Simulation summary

Within hybrid DFT (HSE06), CaV4O8 (C2/m) is found to have a theoretical bandgap energy of 0.6 eV.